formula; symmetry; functional; result
AlAsPd6Sr2; R-3m, rhombohedral; r²SCAN; "cell volume V (hexagonal axes) 633.3 Å³; number of atoms in the cell 30"
SmTl3; Pm-3m, cubic; SevenNet-l3i5 (machine-learned potential); "conventional cell volume (4 atoms) 111.6 Å³; volume per atom 27.90 Å³"
perovskite CaCoH3; -; GGA-PBEsol; "unit cell volume (5 atoms) 41.65 Å³; volume per atom 8.330 Å³"
As4Ge3; P-43m, cubic; PET-OMat-S (machine-learned potential); "volume of the conventional unit cell 169.2 Å³; number of atoms in the cell 7; volume per atom 24.17 Å³"
MgPdSc; I4mm, tetragonal; r²SCAN; "unit cell volume 113.9 Å³; number of formula units Z 2; volume per atom 18.98 Å³"
MgZrPdAg; F-43m; GGA-PBEsol; "cell volume V 283.6 Å³; number of atoms in the cell 16; volume per atom 17.72 Å³"
TaAs2; I4/mmm; MACE-MPA-0 (machine-learned potential); volume of the unit cell (Z = 2) 101.9 Å³
NPt2Zr2; P-3m1, trigonal; r²SCAN; "cell volume (Z = 1) 81.70 Å³; volume per atom 16.34 Å³"